DFT results

Q: What does r2SCAN give for KCuZnS2 (space group I-4m2, no. 119)?
A: The unit-cell volume (Z = 2) is 199.6 Å³ and the volume per atom is 19.96 Å³.

Task: estimate the HSEsol result for KH3Se2O6 (space group Pbcn, no. 60).
Answer: conventional cell volume (Z = 4) 630.7 Å³